Simulation summary

DFT-LDA gives CdSiAs2 (Pmn21) an average DOS within approximately ±0.4 eV of the Fermi level of 0.130 states/eV per atom.
DFT (PBEsol) predicts that MgGeSe3 (Pnma) has an average DOS within approximately ±0.4 eV of the Fermi level of 0.354 states/eV per atom.
r2SCAN meta-GGA gives ZrHfCrSe (zirconium hafnium chromium selenide) (Amm2) ((1+1) SL) (remark: doubtful: a missing or small moment may come from starting with too little spin, or none) an average DOS within approximately ±0.4 eV of the Fermi level of 0.586 states/eV per atom.
r2SCAN meta-GGA predicts that Hf2SiGe (Pmn21) has an average DOS within approximately ±0.4 eV of the Fermi level of 0.245 states/eV per atom, a highest Γ-point phonon frequency of the simulation cell of 354.4 cm-1 and a ΔE_mix vs. Pnma HfSi and Pnma HfGe of 12.00 meV atom⁻¹.
DFT (PBEsol) gives intermetallic Ta7Li6 (R-3m) an average DOS within approximately ±0.4 eV of the Fermi level of 0.786 states/eV per atom.
r2SCAN+rVV10+SOC predicts that intermetallic PtPd2Tl (C2/m) has an average DOS within approximately ±0.4 eV of the Fermi level of 0.771 states/eV per atom.
r2SCAN meta-GGA gives the Al_{Ge} defect in Zr5GeSb3 (P63/mcm) (substitution level 1/4) an average DOS within approximately ±0.4 eV of the Fermi level of 0.436 states/eV per atom.
r2SCAN meta-GGA predicts that intermetallic Ta3NbMo3Pt (Pmmm) has an average DOS within approximately ±0.4 eV of the Fermi level of 0.588 states/eV per atom, a highest Γ-point phonon frequency of the simulation cell of 257.9 cm-1 and a ΔE_mix vs. Pmmm Nb4Mo3Pt and Pmmm Ta4Mo3Pt of 2.392 meV atom⁻¹.
MGGAC predicts that intermetallic Sc3Rh2PdGa3 (P31m) has an average DOS within approximately ±0.4 eV of the Fermi level of 0.643 states/eV per atom.
HSE06 hybrid DFT predicts that intermetallic Zr2AlFe7Au2 (Cmm2) (near configuration) has an average DOS within approximately ±0.4 eV of the Fermi level of 0.430 states/eV per atom, a spin polarization near the Fermi level of -26.25 %, a total spin magnetic moment of the cell of 35.31 μB and a largest atomic spin magnetic moment of 3.058 μB.
DFT (PBEsol) gives the Co_{Mn}^× defect (site 2 of 2) in intermetallic Mn6IrCo (P-6m2) (24-site supercell) an average DOS within approximately ±0.4 eV of the Fermi level of 1.072 states/eV per atom.
r2SCAN meta-GGA predicts that a neutral Hf vacancy in Hf2ZrPd9 (P4/mmm) (24-atom cell) (remark: doubtful: the average over energy may be far from the value at the Fermi level itself, and can even change the other way) has an average DOS within approximately ±0.4 eV of the Fermi level of 0.459 states/eV per atom.